Simulation summary

compound; space group; functional; imaginary part of the interband dielectric function at 3 eV; imaginary part of the interband dielectric function at 5 eV
Ag1 Sr1 Te2; No. 139; r2SCAN+rVV10; 7.2; 8.7
Bi1 Cu1 Hf1; No. 139; r2SCAN+rVV10; 14; 8.8